Simulation summary

formula; space group; method; remark; result
NpSb2O6; C2/m, #12; HSE06; -; calculated smallest direct gap 2.01 eV
VHgLiO4; P-42_1m, #113; r²SCAN+rVV10; -; "calculated smallest direct gap 2.91 eV; calculated band gap in the presence of spin-orbit coupling 2.76 eV"
Ac2MgIrO6; P21/c; HSE06; -; calculated smallest direct gap 1.38 eV
Ag2SiSe3; P2_1/c, #14; HSE06; -; "calculated smallest direct gap 1.77 eV; calculated band gap in the presence of spin-orbit coupling 1.67 eV"
V3BiSr2O11; P-1, #2; r²SCAN+U; -; calculated smallest direct gap 3.11 eV
WSc3N5; C2/c, #15; r²SCAN; -; calculated smallest direct gap 0.31 eV
ULiCsSe3; Cmcm, #63; r²SCAN+rVV10; -; "calculated smallest direct gap 0.84 eV; calculated band gap in the presence of spin-orbit coupling 0.67 eV"
BiPbSr2P; P2_1/m, #11; HSE06; -; "calculated smallest direct gap 0.84 eV; calculated band gap in the presence of spin-orbit coupling 0.25 eV; calculated SOC-corrected minimum direct gap 0.39 eV"
InAg2LiCl6; R3, #146; r²SCAN; -; calculated smallest direct gap 2.64 eV
PrNdH2I4; P-6m2; r²SCAN+rVV10; 4f levels left out; "calculated smallest direct gap 3.43 eV; calculated band gap in the presence of spin-orbit coupling 3.04 eV; calculated SOC-corrected minimum direct gap 3.29 eV"
Al3NaRb2F12; R-3m, #166; HSE06; -; "calculated smallest direct gap 9.20 eV; calculated band gap in the presence of spin-orbit coupling 9.13 eV"
Ag3SbF12; P-1; HSE06; -; "calculated smallest direct gap 1.80 eV; calculated band gap in the presence of spin-orbit coupling 1.57 eV"